{"compound": "tarbuttite (zinc hydroxide phosphate)", "method": "r²SCAN", "temperature derivative of the conduction band minimum energy at 300 K without thermal expansion [meV/K]": -0.39, "ZPR_c at fixed lattice constants [meV]": -208, "electron–phonon renormalisation of the conduction band minimum at 300 K with fixed lattice parameters [meV]": -277}
{"compound": "alpha-SrSiO3", "space_group": "C2/c", "method": "r²SCAN", "temperature derivative of the conduction band minimum energy at 300 K without thermal expansion [meV/K]": -0.38, "ZPR_c at fixed lattice constants [meV]": -217, "electron–phonon renormalisation of the conduction band minimum at 300 K with fixed lattice parameters [meV]": -279}